1. tetragonal LaIrGe$_3$ in I4mm, tetragonal: mBEEF conventional cell volume (10 atoms) 194.9 Å³, volume per atom 19.49 Å³
2. Mg2TaO4 in Pnnm: DFT-r2SCAN conventional cell volume 302.7 Å³, number of atoms in the cell 28
3. trigonal PbH$_2$CdO$_2$Cl$_2$ in P3m1, trigonal: rev-vdW-DF2 conventional cell volume (Z = 1) 133.5 Å³
4. NaC in Immm: SevenNet-0 (machine-learned potential) conventional cell volume 144.4 Å³, number of atoms in the cell 8
5. cubic ScAl in Pm$\bar{3}$m, cubic: DFT-r2SCAN conventional cell volume 1040 Å³, number of atoms in the cell 54
6. tetragonal Ca$_2$FeO$_4$ in I4/mmm, tetragonal: r2SCAN+U conventional cell volume (14 atoms) 166.2 Å³
7. hexagonal ScRhGe in P$\bar{6}$2m, hexagonal: SevenNet-0 (machine-learned potential) conventional cell volume (9 atoms) 150.9 Å³
8. Zr4C2BiS in P-6m2: DFT-r2SCAN conventional cell volume (8 atoms) 137.0 Å³
9. Mo3SClF23 in I4mm: optB86b-vdW conventional cell volume (Z = 2) 1019 Å³
10. monoclinic Mg$_4$CdHgSn$_2$Se$_8$ in Pm, monoclinic: DFT-PBEsol conventional cell volume 442.0 Å³, number of formula units Z 1
11. orthorhombic Cs$_2$CdHfS$_4$ in Fddd, orthorhombic: DFT-PBE conventional cell volume (64 atoms) 2335 Å³
12. hexagonal NaSrBrCl$_2$ in P6$_3$mc, hexagonal: DFT-PBEsol conventional cell volume (10 atoms) 301.5 Å³
13. Hf3TaNb2Au2 in I4mm: PET-OMat-S (machine-learned potential) conventional cell volume 309.3 Å³, number of atoms in the cell 16, volume per atom 19.33 Å³
14. monoclinic Li$_{10}$Ni$_2$Mn$_3$O$_{15}$ in C2/m, monoclinic: r2SCAN+U conventional cell volume 969.6 Å³, number of formula units Z 4, volume per atom 8.080 Å³
15. orthorhombic U$_3$Ni$_4$P$_4$ in Immm, orthorhombic: DFT-r2SCAN conventional cell volume (22 atoms) 348.5 Å³
16. tetragonal Zr$_2$TiCu$_3$ in P4/mmm, tetragonal: PET-OMat-S (machine-learned potential) conventional cell volume 98.40 Å³, number of formula units Z 1
17. AuCu3-type YIn3 in Pm-3m: DFT-r2SCAN conventional cell volume 98.43 Å³, number of atoms in the cell 4
18. trigonal Rh$_2$Sn$_6$Ge in P$\bar{3}$m1, trigonal: DFT-r2SCAN conventional cell volume (72 atoms) 1762 Å³
19. cubic germanium telluride: DFT-PBEsol conventional cell volume (8 atoms) 206.0 Å³
20. monoclinic VO(AsO$_4$) (vanadyl arsenate) in P2$_1$/c, monoclinic: DFT-r2SCAN conventional cell volume (28 atoms) 340.8 Å³
21. MgCd3STe3 in P3m1: DFT (LDA) conventional cell volume 246.5 Å³, number of formula units Z 1, volume per atom 30.82 Å³
22. hexagonal LaAuGe in P6$_3$mc, hexagonal: DFT-r2SCAN conventional cell volume (Z = 2) 143.5 Å³
23. AgCuO2 in R-3m: r2SCAN+U conventional cell volume (hexagonal axes) 140.5 Å³, number of atoms in the cell 12, volume per atom 11.71 Å³
24. TeO2 in Fm-3m: r2SCAN+D4 conventional cell volume 150.7 Å³, number of formula units Z 4